DFT results

Calculations on MoSeS (molybdenum sulfoselenide) (R3m, #160) (temperature: 300, bands: hse06, carriers: holes, doping: 19) with AMSET (r2SCAN's bands fitted to HSE06's, with spin-orbit coupling) yield a polar optical phonon scattering rate of holes in the pure crystal at 300 K of 2.0 per ps and a thermoelectric power from AMSET for 10¹⁹ holes/cm³ at 300 K of 284 μV K⁻¹.